crystal; symmetry; functional; result
Ga2SiO5; Cmcm; MACE-MPA-0 (machine-learned potential); "volume of the conventional unit cell (32 atoms) 329.2 Å³; volume per atom 10.29 Å³"
rock-salt ZrN; Fm-3m; mBEEF; "unit cell volume 95.48 Å³; number of atoms in the cell 8"